Computed values

Cd4SnTe5 (space group I4/mmm) by PBEsol -> unit cell volume (20 atoms) 555.9 Å³, volume per atom 27.79 Å³
La6Pd7Se3 (space group P4/mmm) by r²SCAN -> unit cell volume 377.6 Å³, number of atoms in the cell 16